Compound; Space group; Functional; Binding energy of the direct exciton including lattice screening [eV]; Exciton radius for the direct transition with phonon screening [Å]
KGe2H; No. 156; Pollmann-Büttner model on r2SCAN, with the ions' screening; 0.007; 86.4